When Cs2Ca2PAs in P4mm is calculated with DFT (LDA), the average volume per atom is 33.3 Å³ per atom.

When CuZnPdO4 in Imma is calculated with r2SCAN+U, the largest on-site spin moment (sphere-integrated) is 0.70 μ_B and the altermagnetic stabilisation energy, min E_other − min EAM is -11 meV per magnetic atom.

We ran DFT (r2SCAN) on Y3Mg2CrS8 in R-3m and found that its electron effective mass in the ab plane is 1.1 mₑ and its electron mass parallel to the c-axis is 0.89 mₑ.

We ran DFT (r2SCAN) on KBrO2F2 in Cmcm and found that its electron effective mass is 6.80 mₑ.

When InB3N3P in Amm2 is calculated with SCAN, the enthalpy of formation is -0.41 eV per atom.

When YMnO4 in I4_1/amd is calculated with r2SCAN + SOC, the mL(Mn) with spins along the c direction is -0.029 μ_B and the Mn orbital moment for magnetization along the a axis is -0.021 μ_B.

When Y3Mg3RhIr2 in P-62m is calculated with DFT (r2SCAN), the elastic modulus c11 is 140 GPa, the elastic modulus c12 is 65.0 GPa, the elastic modulus c13 is 80.3 GPa, the elastic modulus c33 is 130 GPa and the elastic modulus c44 is 50.6 GPa.

When MgZnSi2P4 in I-4 is calculated with DFT (r2SCAN), the enthalpy of formation is -0.45 eV per atom.

We ran r2SCAN+rVV10 on BaAg2Te2Se6 in P-1 and found that its 5p-projected electron count per Te site in the occupied bands is 3.3, its 4p-projected electron count per Se site in the occupied bands is 4.7 and its barycentre of the filled part of the Se 4p band referenced to the valence band edge Ev is -2.54 eV.

When In4GeS4 (100) in Pa-3 (S-terminated, with 2 In beneath) is calculated with DFT (r2SCAN), the surface energy is 0.64 J/m^2.

We ran hybrid DFT (HSE06) on MgPtAu2O4 (001) in P2/m (terminated by 2 Au, with 2 O beneath, from the bulk band edges) and found that its surface EA is 4.41 eV.

We ran r2SCAN+rVV10 shifted to the HSE06 gap on NaUS3 in P2_1/m and found that its computed excess of the optical onset over the energy gap is 0.39 eV, its threshold energy for direct absorption of 10 per micrometer is 2.96 eV, its direct-transition absorption coefficient α(589 nm) is 0.00 per μm and its η_max of an ideal 0.5 μm thick solar cell (direct transitions only) is 12.7 %.